When TiGe$_{2}$O$_{6}$ (P$\bar{3}$1m, no. 162) (on the lattice of ZrGe2O6) is calculated with DFT (PBEsol), the lowest zone-centre optic mode frequency (negative when imaginary) is -142.9 cm-1, the average high-frequency dielectric constant is 6.409, the orientationally averaged refractive index in the long-wavelength limit is 2.531 and the optical birefringence (extraordinary minus ordinary) is 0.233. We ran hybrid DFT (HSE06) on Sr$_{4}$CaZn (P4/mmm, no. 123) and found that its lowest zone-centre optic mode frequency (negative when imaginary) is 38.31 cm-1. We ran PET-OMat-S (machine-learned potential) on NiCo$_{5}$ (P2/m, no. 10) (on the lattice of NiCu5) and found that its lowest zone-centre optic mode frequency (negative when imaginary) is 109.9 cm-1. When Lu2AsBi (R-3m) (-1.2% biaxial strain in the (0001) plane) is calculated with HISS, the lowest zone-centre optic mode frequency (negative when imaginary) is 86.67 cm-1. When CsInS$_{2}$ (R$\bar{3}$m, no. 166) is calculated with DFT (LDA), the lowest zone-centre optic mode frequency (negative when imaginary) is 61.04 cm-1. We ran vdW-DF3-opt1 on krypton (P6$_{3}$/mmc, no. 194) (at 1 GPa) and found that its lowest zone-centre optic mode frequency (negative when imaginary) is 37.30 cm-1. When InRh$_{2}$NiC (P4/mmm, no. 123) is calculated with MACE-MPA-0 (machine-learned potential), the lowest zone-centre optic mode frequency (negative when imaginary) is 69.88 cm-1. We ran rVV10 on ordered GeS$_{0.5}$Te$_{0.5}$ (Pmn2$_{1}$, no. 31) and found that its lowest zone-centre optic mode frequency (negative when imaginary) is 25.13 cm-1.